Simulation summary

Task: estimate the PBEsol result for BaSrCdF6 (Imm2).
Answer: min. optical phonon freq. at Γ (imag. as negative) 72.28 cm-1, mean electronic dielectric constant ε_∞ 2.531 and polarization-averaged long-wavelength refractive index 1.591